Calculated properties

crystal, space group, functional, remark, result
rhombohedral Cd₂Hg₅S₄Se₃, "R3m, No. 160", PET-OMat-S (machine-learned potential), -, "volume of the unit cell (hexagonal axes, 42 atoms) 1190 Å³; volume per atom 28.33 Å³"
rhombohedral HfMgN₂, "R3̄m, No. 166", WC, -, unit cell volume (hexagonal axes) 134.5 Å³; number of atoms in the cell 12
3R-tantalum(IV) selenide, -, rVV10, -, conventional cell volume (hexagonal axes) 205.8 Å³; number of formula units Z 3; volume per atom 22.87 Å³
cubic Cu₃In, "Pm3̄m, No. 221", PET-OMAD-S (machine-learned potential), -, volume of the conventional unit cell 54.56 Å³; number of atoms in the cell 4; volume per atom 13.64 Å³
rhombohedral diarsenic tritelluride, -, r2SCAN+rVV10, -, volume of the unit cell (hexagonal axes) 426.9 Å³; number of atoms in the cell 15
cubic AtHg, "Fm3̄m, No. 225", DFT-r2SCAN, -, unit-cell volume (Z = 4) 289.0 Å³
CsLaTeS, P1, PET-OMAD-S (machine-learned potential), -, unit cell volume 439.4 Å³; number of formula units Z 3; volume per atom 36.62 Å³
CrV2NbN4, I-4m2, DFT-PBEsol, doubtful, volume of the conventional unit cell 145.1 Å³; number of atoms in the cell 16; volume per atom 9.067 Å³